[DFT (r2SCAN)] FeCo2Pt (space group P4/mmm): unit cell volume (4 atoms) = 49.76 Å³
[MS-B86bl] RaAg2SiS4 (space group I222): unit cell volume (Z = 2) = 404.4 Å³
[r2SCAN+U+rVV10] RbCuMn2Cl8 (rubidium copper manganese chloride) (space group P-3): volume of the unit cell = 292.3 Å³, number of formula units Z = 1
[PET-OMat-S (machine-learned potential)] perovskite GdVO3 (remark: not the ground state): volume of the conventional unit cell (Z = 4) = 238.7 Å³, volume per atom = 11.93 Å³
[DFT (r2SCAN)] antiperovskite Ba3SnO (space group Pm-3m): volume of the unit cell = 163.6 Å³, number of atoms in the cell = 5
[DFT (r2SCAN)] SnGeSi6 (space group P-42m): unit cell volume (8 atoms) = 176.5 Å³
[HSE06+D3] K2WO4 (space group C2/m): cell volume = 495.9 Å³, number of atoms in the cell = 28, volume per atom = 17.71 Å³
[DFT (PBEsol)] intermetallic Fe4PtPd2Ni3 (space group P4mm): unit-cell volume = 122.0 Å³, number of formula units Z = 1
[DFT (PBEsol)] MgZn3S3Te (space group R3m): cell volume V (hexagonal axes) = 529.9 Å³, number of atoms in the cell = 24
[PET-OMat-S (machine-learned potential)] AgAlSe2 (silver aluminum selenide) (space group P-4m2): cell volume (Z = 1) = 101.0 Å³, volume per atom = 25.25 Å³
[hybrid DFT (HSE06)] Cu2CrO2 (space group P-3m1) (remark: not the ground state): cell volume (5 atoms) = 57.11 Å³, volume per atom = 11.42 Å³
[DFT (r2SCAN)] Ti3NiGe2Si2 (space group Pmm2): cell volume V = 118.4 Å³, number of atoms in the cell = 8
[SevenNet-0 (machine-learned potential)] intermetallic Mn6FeNi7 (space group P4/mmm) (remark: doubtful: it relaxed to a cell whose proportions differ from the given one's by over 8%): unit-cell volume (Z = 1) = 171.2 Å³
[DFT (PBE)] In4GaAl2P7 (indium gallium aluminum phosphide) (space group R3m): unit cell volume (hexagonal axes) = 1023 Å³, number of atoms in the cell = 42
[DFT (PBE)] ZrSiC2 (space group P63mc): unit cell volume (8 atoms) = 107.5 Å³, volume per atom = 13.44 Å³
[DFT (PBEsol)] AgGa (space group Pm-3m): unit cell volume (2 atoms) = 33.65 Å³
[DFT (r2SCAN)] Ga4TaNb3O16 (space group C2): unit cell volume = 511.1 Å³, number of atoms in the cell = 48
[DFT (r2SCAN)] Zn3Zr2TiN6 (zinc zirconium titanium nitride) (space group P31m): unit cell volume = 141.1 Å³, number of formula units Z = 1
[hybrid DFT (HSE06)] intermetallic AuAg2Sn (space group C2/m): unit cell volume (Z = 2) = 152.0 Å³
[DFT (r2SCAN)] intermetallic ZrIrCuGa (space group F-43m): volume of the unit cell (16 atoms) = 248.7 Å³
[MACE-MPA-0 (machine-learned potential)] intermetallic Co6Fe3Al2In (space group Immm): volume of the conventional unit cell (Z = 2) = 293.3 Å³
[DFT (PBEsol)] intermetallic BaSn (space group Cmcm): conventional cell volume = 308.2 Å³, number of formula units Z = 4
[r2SCAN+rVV10] HgGa2Cl8 (mercury gallium chloride) (space group C2/m): unit cell volume (22 atoms) = 591.8 Å³
[MACE-MPA-0 (machine-learned potential)] Mg2Sn2PAs3 (space group Pm): volume of the unit cell = 443.0 Å³, number of atoms in the cell = 16